According to r2SCAN with HSE06 band edges, the Ta self-interstitial in BiTa7O19 (P-6c2) (in the growth that favours it most) (remark: further charges may be stable) has a formation energy with Fermi level at valence band top (charge +5) of -11.05 eV, a formation energy with Fermi level at valence band top (charge +4) of -7.55 eV, a formation energy with Fermi level at valence band top (charge +3) of -3.90 eV and a formation energy with Fermi level at valence band top (charge +2) of -0.06 eV.

At the MACE-MPA-0 (machine-learned potential) level, CdSc3O (Pm-3m) shows a formation energy of -1.47 eV/atom.

According to r2SCAN+rVV10, Y3Ag3SnSe8 (R-3m) has a wavelength (dip in reflectance) of 390 nm and a reflectance (dip in reflectance) of 28 %.

At the optPBE-vdW level, RePd5 (Cmmm) (-2.4% biaxial strain in the (001) plane) shows a volume of 14.9 Å³/atom.

According to DFT (PBEsol), LaNiO4 (P-1) (+2% uniaxial strain along [001], other dimensions held) has a lowest optical phonon at the zone centre (negative if imaginary) of 98.57 cm⁻¹.

At the HSE06 hybrid DFT level, LaCo2BGe (I4mm) shows a density of states within about 0.4 eV of the Fermi level of 0.365 states/eV per atom.

At the DD-RSH-CAM level, ordered Ag2Si0.5Ge0.5S3 (Cm) shows a calculated band gap of 2.25 eV.

According to HSE06 hybrid DFT, N vacancy in Sr2VN3 (C2/c) (site 8f at 0.22 0.34 0.37) has a transition level above valence band (+3/+1) of 0.87 eV and a transition level below conduction band (+3/+1) of 1.67 eV.

At the r2SCAN meta-GGA level, Nd2PtSi3 (P6_222) shows a density of 7.50 g/cm³, an energy above competing phases of -77 meV/atom and a states at Fermi level of 0.44 per eV per atom.

According to r2SCAN with hybrid band edges, amorphous La0.6P0.4O1.9 on a gallium nitride substrate (remark: a learned potential made the glass) has a hole barrier of 0.578 eV.

According to r2SCAN meta-GGA, SrMgPd2Zn2 (P-3m1) has a density of 6.257 g/cm³, a mean distance to the nearest neighbour of 2.737 Å, a lattice constant a of 4.405 Å, a lattice constant c of 7.194 Å and a mean distance from the Pd site to its 7 nearest neighbours of 2.686 Å.

Experimentally, BeH2 (amorphous) has a density of 0.65 g/cm³ (298 K). At the r2SCANh level, body-centered orthorhombic beryllium hydride shows a calculated least direct gap of 6.72 eV, a density of 0.78 g/cm³ and an energy above competing phases of -95 meV/atom.

According to r2SCAN+rVV10, CsNdZnTe3 (Cmcm) has a quadrupole coupling size (Zn) of 8.91 MHz and a highest NQR line (Zn) of 2.57 MHz.

According to r2SCAN+rVV10 with HSE06 band edges, substitutional Li on the Mg site in ordered MgSn0.5Si0.5As2 (I-4) (site 2c at 0 0.5 0.25, in the growth that favours it most) has a formation energy with Fermi level at valence band top (charge 0) of 1.21 eV and a formation energy with Fermi level at valence band top (charge -1) of 1.31 eV.

According to r2SCAN meta-GGA, TiNb2Ir3 (Cmmm) has a states at Fermi level with spin-orbit coupling of 0.83 per eV per atom and a cohesive energy with spin-orbit coupling of 6.77 eV/atom.

At the HSE06 hybrid DFT level, CdBe3S3Se (Pmm2) shows a calculated band gap of 3.55 eV.